Task: estimate the r2SCAN result for SrMg3SnN4 (Cm, monoclinic).
Answer: cell volume per atom 14.1 Å³/atom

Task: estimate the r²SCAN + spin-orbit coupling result for electrons in Li2AuIn (F-43m) (remark: The undoped crystal's own electrons and holes change the coefficient by 10 μV/K or more up to 10²¹ per cm³ at 300 K, up to 10²¹ at 600 K and up to 10²¹ at 900 K, and the second set's often at heavier doping and lower temperature too. Those values hang on the overlap, and on giving electrons and holes the same relaxation time. r2SCAN can close a real gap. HSE06 gives these bands no gap).
Answer: Seebeck coefficient (1e+18 cm⁻³ doping, 900 K) -1 uV/K, Seebeck coefficient (1e+19 cm⁻³ doping, 900 K) -1 uV/K, Seebeck coefficient (1e+20 cm⁻³ doping, 900 K) -1 uV/K and Seebeck coefficient (1e+21 cm⁻³ doping, 900 K) -1 uV/K

Task: estimate the r2SCAN result for Ba2Pd6ZnP (R-3m, rhombohedral).
Answer: ħω_p (intraband, unscreened) 1.49 eV, smallest principal value of unscreened ħω_p 0.98 eV, lowest plasmon frequency 19.21 eV, αs (opaque sample) 48 %, visible light transmittance of a 10 nm film 27 % and hyperbolic bandwidth 0.00 eV

Task: estimate the r2SCAN result for PtAuSn4 (P4/mmm, tetragonal).
Answer: interband contribution to ε2 at 0.5 eV 76, interband contribution to ε2 at 0.75 eV 37, interband contribution to ε2 at 1 eV 32, interband contribution to ε2 at 1.25 eV 33, interband contribution to ε2 at 1.5 eV 31 and interband contribution to ε2 at 2 eV 22

Task: estimate the rev-vdW-DF2 result for Li2InNiF8 (Cmmm, orthorhombic) (remark: doubtful).
Answer: conduction-band effective mass 3.13 m_e

Q: What does r2SCAN give for BaBiBS4 (P2_1/m, monoclinic)?
A: The mean Bader basin volume V_Bader of Ba is 26.9 Å3, the mean Bader basin volume V_Bader of Bi is 21.4 Å3, the mean Bader basin volume V_Bader of B is 3.7 Å3 and the mean Bader basin volume V_Bader of S is 27.7 Å3.

Task: estimate the r²SCAN+rVV10 result for Ba2SrAl2As4 (C2/m) (at 600 K).
Answer: median group velocity of heat-carrying phonons along the direction of lowest thermal conductivity 1.5 km/s and τ_median of heat carriers along the axis of smallest κ 7.2 ps

Task: estimate the PBEsol result for YPtPO (P4/nmm, tetragonal).
Answer: R at 589 nm 23.31 %, optical constant n at 589 nm 2.854, extinction coefficient k at 589 nm 0.183, optical constant n at 193 nm 2.325 and extinction coefficient k at 193 nm 1.479

Task: estimate the r²SCAN+rVV10 result for CsYSn4S10 (P-1, triclinic).
Answer: calculated electronic band gap of an unsupported layer 2.00 eV

Task: estimate the r2SCAN result for ThCN (C2/m).
Answer: bulk modulus K 106 GPa

Task: estimate the HSE06 result for the (Nb_Ti–V_O) defect complex in rutile (titania) (remark: sensitive to the host's soft mode).
Answer: E_bind for (Nb_Ti-V_O)^0 from Nb_Ti^0 + V_O^0 (> 0 is attractive) -0.31 eV

Q: What does PBEsol give for TaNbMoP3 (Cm, monoclinic)?
A: The DOS within ~0.4 eV of EF is 0.379 states/eV per atom.